Computed values

RhNiSi4 (space group No. 12) by DFT-r2SCAN => conventional cell volume 167.8 Å³, number of formula units Z 2, volume per atom 13.98 Å³
Ti8Pd (space group No. 139) by HISS => conventional cell volume (18 atoms) 298.7 Å³
ScCu2 (space group No. 139) by DFT-PBE => conventional cell volume 91.62 Å³, number of formula units Z 2, volume per atom 15.27 Å³
Ag4AlGa3Se8 (space group No. 5) by DFT-HSE06 => conventional cell volume (32 atoms) 799.6 Å³
Sc3C (space group No. 167) by DFT-PBEsol => conventional cell volume (hexagonal axes, Z = 6) 443.6 Å³
Sc3AsTe3 (space group No. 11) by r2SCAN+rVV10 => conventional cell volume (Z = 2) 373.4 Å³
spinel ZnIn2O4 by DFT-r2SCAN => conventional cell volume (56 atoms) 712.3 Å³
Pr3(BO3)2Cl3 (space group P63/m) by DFT-r2SCAN => conventional cell volume 426.4 Å³, number of formula units Z 2, volume per atom 15.23 Å³
Ga4As2PSb (space group No. 82) by BEEF-vdW => conventional cell volume (16 atoms) 396.4 Å³
cubic RbPbI3 (space group Pm-3m) by DFT (LDA) => conventional cell volume (Z = 1) 236.2 Å³, volume per atom 47.24 Å³
TiMn2Ga5 (space group No. 139) by PET-OMat-S (machine-learned potential) => conventional cell volume (Z = 2) 234.3 Å³
Ti7P4 (space group No. 12) by DFT-r2SCAN => conventional cell volume 652.5 Å³, number of atoms in the cell 44
C6F8O4 (space group P-1) by HSE06+D3 => conventional cell volume (Z = 1) 224.6 Å³, volume per atom 12.48 Å³
W2Al (space group I4/mmm) by DFT-r2SCAN => conventional cell volume (Z = 2) 93.25 Å³
Sr2WO4(O2) (space group No. 14) by DFT-HSE06 => conventional cell volume 589.0 Å³, number of atoms in the cell 36
B27-TiB by B3LYP => conventional cell volume (Z = 4) 85.28 Å³
A15 V3Sb (space group No. 223) by DFT-PBE => conventional cell volume (8 atoms) 120.0 Å³
SrHfF6 (space group No. 225) by HSEsol => conventional cell volume 676.5 Å³, number of atoms in the cell 32, volume per atom 21.14 Å³
YSbSe4 (space group No. 7) by r2SCAN+rVV10 => conventional cell volume 314.6 Å³, number of atoms in the cell 12
RbK3Cu4Te4 (space group P-3m1) by DFT-r2SCAN => conventional cell volume 350.0 Å³, number of atoms in the cell 12
Pb5SSe2Te2 (space group No. 44) by PET-MAD-S 1.6 (machine-learned potential) => conventional cell volume 625.3 Å³, number of atoms in the cell 20, volume per atom 31.27 Å³
RaVHO2 (space group No. 123) by r2SCAN+U+rVV10 => conventional cell volume 65.45 Å³, number of formula units Z 1
La3Sc2Si3O9N3 (space group No. 167) by DFT-HSE06 => conventional cell volume (hexagonal axes, Z = 12) 3024 Å³, volume per atom 12.60 Å³
Fe3VS4 (space group Cc) by r2SCAN+rVV10 => conventional cell volume (Z = 4) 476.2 Å³
Ba2SO5 (space group No. 5) by DFT-r2SCAN => conventional cell volume (Z = 2) 292.1 Å³, volume per atom 18.26 Å³
TaNiSi (space group No. 62) by DFT-PBE => conventional cell volume (12 atoms) 162.1 Å³
BeCu3Te4 (space group No. 215) by N12 => conventional cell volume (Z = 1) 190.8 Å³
MgLiCuSiSTe3 (space group P1) by PET-OMAD-S+D3(BJ) (machine-learned potential) => conventional cell volume 196.0 Å³, number of atoms in the cell 8
FeCoPd4Ni10 (space group No. 12) by DFT-r2SCAN => conventional cell volume (32 atoms) 383.3 Å³
CdO (space group No. 160) by DFT-r2SCAN => conventional cell volume (hexagonal axes, 18 atoms) 293.3 Å³, volume per atom 16.30 Å³
FeCoNi4 (space group No. 25) by DFT-HSE06 => conventional cell volume 68.04 Å³, number of formula units Z 1, volume per atom 11.34 Å³
IrAl3 (space group Pmm2) by MACE-MPA-0 (machine-learned potential) => conventional cell volume (Z = 1) 57.29 Å³